With rev-vdW-DF2, we obtain for CsH6KRbRh (space group P3m1) a unit-cell volume of 225.6 Å³ and a number of atoms in the cell of 10.